Calculated properties

With r2SCAN, we obtain for AgSb3S5 (C2/m) a sulfur 3p band centre (filled states only, valence band top at zero) of -3.42 eV.
Calculations on ordered Mg₂.₅Zn₀.₅Au₂ (P4/mmm, No. 123) with r2SCAN yield an electric field gradient V_zz at Zn of 0.09 ×10²¹ V/m², a η_Q(Zn) of 0.00, a Zn quadrupolar coupling constant C_Q (absolute value) of 0.277 MHz and a highest ν_NQR(Zn) of 0.083 MHz.